Compound	Functional	Result
InNbO$_{4}$(010) (P2/c)/SiO$_{2}$(001) (P4$_{1}$2$_{1}$2) interface	r2SCAN+rVV10	shortest interatomic distance across the interface 1.68 Å; interface dipole Δ -2.50 eV
Sr(10$\bar{1}$1) (P6$_{3}$/mmc)/NaCl(100) (Fm$\bar{3}$m) interface	r2SCAN+rVV10	shortest interatomic distance across the interface 3.07 Å; interface dipole Δ 1.06 eV
Ti$_{2}$C(111) (Fd$\bar{3}$m)/InSe(0001) (P$\bar{6}$m2) interface	r2SCAN+rVV10	shortest interatomic distance across the interface 2.46 Å; interface dipole Δ -0.509 eV
P42/mnm IrO2(101) on Pm-3m CsAu(110)	r2SCAN+rVV10	shortest interatomic distance across the interface 2.64 Å; interface dipole Δ 2.81 eV
TmMg(100) (Pm$\bar{3}$m)/K$_{2}$S$_{3}$(010) (Cmc2$_{1}$) interface	r2SCAN+rVV10	shortest interatomic distance across the interface 2.72 Å; interface dipole Δ -1.10 eV
Co$_{2}$MnSi(111) (Fm$\bar{3}$m)/InGaO$_{3}$(0001) (P6$_{3}$/mmc) interface	r2SCAN+rVV10	shortest interatomic distance across the interface 1.83 Å; interface dipole Δ -0.86 eV
NiAs(10$\bar{1}$0) (P6$_{3}$/mmc)/ZnAl$_{2}$S$_{4}$(110) (Fd$\bar{3}$m) interface	r2SCAN+rVV10	shortest interatomic distance across the interface 2.33 Å; interface dipole Δ -0.351 eV
Nb(110) (Im$\bar{3}$m)/BaMg$_{2}$P$_{2}$(10$\bar{1}$1) (P$\bar{3}$m1) interface	r2SCAN+rVV10	shortest interatomic distance across the interface 2.62 Å; interface dipole Δ 2.31 eV
TaAs$_{2}$(20$\bar{1}$) (C2/m)/LiOH(001) (P4/nmm) interface	r2SCAN+rVV10	shortest interatomic distance across the interface 2.24 Å; interface dipole Δ 2.37 eV
VNi$_{3}$(001) (I4/mmm)/ZnSb(100) (Pbca) interface	r2SCAN+rVV10	shortest interatomic distance across the interface 2.32 Å; interface dipole Δ 0.12 eV
CoSi$_{2}$(111) (Fm$\bar{3}$m)/GeS(100) (Pnma) interface	r2SCAN+rVV10	shortest interatomic distance across the interface 2.38 Å; interface dipole Δ 0.70 eV
Ti$_{3}$Al(10$\bar{1}$0) (P6$_{3}$/mmc)/MgTe(10$\bar{1}$0) (P6$_{3}$mc) interface	r2SCAN+rVV10	shortest interatomic distance across the interface 2.61 Å; interface dipole Δ -1.01 eV
La(111) (Fm$\bar{3}$m)/ZnO(0001)A (P6$_{3}$mc) interface	r2SCAN+rVV10	shortest interatomic distance across the interface 2.29 Å; interface dipole Δ -0.50 eV
TiC(100) (Fm$\bar{3}$m)/CdS(110) (F$\bar{4}$3m) interface	r2SCAN+rVV10	shortest interatomic distance across the interface 2.41 Å; interface dipole Δ -0.869 eV
TiW(110) (Fd$\bar{3}$m) [bcc (110)]/CuAlS$_{2}$(110) (I$\bar{4}$2d) interface	r2SCAN+rVV10	shortest interatomic distance across the interface 2.43 Å; interface dipole Δ 0.30 eV
BaAg$_{2}$(011) (Imma)/BN(0001) (P6$_{3}$/mmc) interface	r2SCAN+rVV10	shortest interatomic distance across the interface 3.28 Å; interface dipole Δ 0.58 eV
I-42d CuInS2(101) on I-42d SiO2(110)	r2SCAN+rVV10	shortest interatomic distance across the interface 1.99 Å
VH$_{2}$(111) (Fm$\bar{3}$m)/AlN(10$\bar{1}$0) (P6$_{3}$mc) interface	r2SCAN+rVV10	shortest interatomic distance across the interface 2.02 Å; interface dipole Δ 0.517 eV
C2/m In2Si2O7(110) on Fd-3m C(111)	r2SCAN+rVV10	shortest interatomic distance across the interface 1.42 Å
Mn$_{2}$Au(001) (I4/mmm)/NbAs(001) (I4$_{1}$md) interface	r2SCAN+rVV10	shortest interatomic distance across the interface 2.61 Å
Fm-3m Pd(110) on Fd-3m La2Hf2O7(110)	r2SCAN+rVV10	shortest interatomic distance across the interface 2.02 Å; interface dipole Δ 1.39 eV
C2/m Ni3Sn4(100) on Pnma Sr2Ge(001)	r2SCAN+rVV10	shortest interatomic distance across the interface 2.36 Å
MnPt(110) (P4/mmm)/BN(110) (F$\bar{4}$3m) interface	r2SCAN+rVV10	shortest interatomic distance across the interface 2.00 Å; interface dipole Δ -0.69 eV
C2/m Ni3Sn4(100) on Pnma BaH2(100)	r2SCAN+rVV10	shortest interatomic distance across the interface 1.55 Å